Within r²SCAN+SOC, Hf3MnN4 (#139) is found to have a magnetic anisotropy constant K of 0.095 MJ/m³ and a magneto-crystalline anisotropy energy E_MCA of 0.054 meV per magnetic atom. Pt4Co (#87) was studied in r²SCAN+SOC, where its magnetic anisotropy constant K equals -2.61 MJ/m³, its magneto-crystalline anisotropy energy E_MCA equals -1.2 meV per magnetic atom and its spin part of the magnetisation equals 0.59 T. Within r²SCAN+SOC, Rh2CoMg (#123) is found to have a magnetic anisotropy constant K of -0.24 MJ/m³, a magneto-crystalline anisotropy energy E_MCA of -0.083 meV per magnetic atom and a spin part of the magnetisation of 0.80 T. MgCrP2O7 (P-1) was studied in r²SCAN+SOC, where its magnetic anisotropy constant K equals 0.46 MJ/m³ and its magneto-crystalline anisotropy energy E_MCA equals 0.37 meV per magnetic atom. Al3Pt12Mo (#123) was studied in r²SCAN+SOC, where its magnetic anisotropy constant K equals 0.19 MJ/m³ and its magneto-crystalline anisotropy energy E_MCA equals 0.29 meV per magnetic atom. Within r²SCAN+SOC, GaRhFeNb (#216) is found to have a magnetic anisotropy constant K of -0.49 MJ/m³ and a magneto-crystalline anisotropy energy E_MCA of -0.17 meV per magnetic atom. PtNiFe4 (#47) was studied in r²SCAN+SOC, where its magnetic anisotropy constant K equals 2.59 MJ/m³, its magneto-crystalline anisotropy energy E_MCA equals 0.24 meV per magnetic atom, its magnetocrystalline anisotropy field μ₀H_A equals 3.2 T, its magnetic hardness parameter equals 0.89, its theoretical (BH)_max equals 809 kJ/m³ and its spin part of the magnetisation equals 2.02 T. Rh2FeTi3 (#65) was studied in r²SCAN+SOC, where its magnetic anisotropy constant K equals 0.13 MJ/m³, its magneto-crystalline anisotropy energy E_MCA equals 0.071 meV per magnetic atom and its spin part of the magnetisation equals 0.15 T.